Within r²SCAN, Ba3(SeO3)2I2 (space group C2/c) is found to have a Se–O nearest-neighbor distance of 1.68 Å, a Ba–O nearest-neighbor distance of 2.67 Å and a Ba–I nearest-neighbor distance of 3.49 Å.
Within r2SCAN+rVV10, SrAsS3 (space group No. 14) is found to have an As–S nearest-neighbor distance of 2.14 Å and a Sr–S nearest-neighbor distance of 3.05 Å.